r2SCAN+U run on synchysite CaCe(CO₃)₂F finished: unit-cell volume (Z = 12) = 1600 Å³, volume per atom = 12.12 Å³